Simulation summary

| formula | space group | case | method | result | lab value |
|---|---|---|---|---|---|
| BaWF7 | P2_1/m | - | r²SCAN+U | Ba 5p orbital occupancy per atom 6.0; DOS-weighted average of E − E_VBM over occupied Ba 5p states -11.49 eV; W 5d orbital occupancy per atom 2.9; DOS-weighted average of E − E_VBM over occupied W 5d states -5.76 eV; F 2p orbital occupancy per atom 5.6; DOS-weighted average of E − E_VBM over occupied F 2p states -4.87 eV | - |
| hcp cobalt | - | uniaxial [1-100] strain of -2% | PBEsol | density of states N(E) averaged over approximately EF ± 0.2 eV 0.850 states/eV per atom; spin polarization P close to the Fermi level -61.76 %; maximum spin magnetic moment on a single atom 1.619 Bohr magnetons; energy relative to the unstrained structure 4.295 meV/atom; longitudinal stress in uniaxial tension (+) or compression (−) -6.398 GPa | unstrained Co (P63/mmc): ordered moment = 1.72 μB (for Co, 0 K, neutron diffraction) |
| CdSnO3 | Pnma | - | Boltzmann equation in r²SCAN | ratio of coherence conductivity κc to total lattice thermal conductivity κL at 300 K (BTE with the r2SCAN functional) 12.00 %; κL anisotropy (max/min) at 300 K from the r²SCAN phonon BTE 1.15; κ_lat along the lowest-conductivity axis (T = 300 K, BTE, r²SCAN) 3.83 W/(m·K); mean fractional phonon linewidth at T = 300 K from r²SCAN Boltzmann transport calculations 3.20 %; direction-averaged lattice contribution to the thermal conductivity at 300 K from Boltzmann transport theory at the r2SCAN level 4.06 W/(m·K) | - |
| K4Tb3HoS8 | R-3m | - | r²SCAN+rVV10 | volume per atom 25.5 Å³/atom | - |
| scandium aluminate | Cmc2_1 | - | r2SCAN | formation enthalpy -3.46 eV/atom | - |
| ScNbFe2 | P4/mmm | - | r2SCAN | reflectance at a wavelength of 450 nm 55 %; reflectance at a wavelength of 550 nm 54 %; reflectance at a wavelength of 633 nm 55 %; reflectance at a wavelength of 650 nm 56 % | - |
| C2Cl4N3P | Cmcm | - | r²SCAN+rVV10 | volume per atom 19.0 Å³/atom | - |
| Y4Ge2C | Cmce | - | r2SCAN | Drude plasma energy ħΩ_p 0.83 eV; vF,rms 3.41 ×10⁵ m/s; product of electrical resistivity ρ and carrier mean free path λ 261 ×10⁻¹⁶ Ω m²; minimum plasma frequency 0.57 eV; largest principal plasma frequency 1.06 eV; ρλ along the most favorable axis 175 ×10⁻¹⁶ Ω m² | - |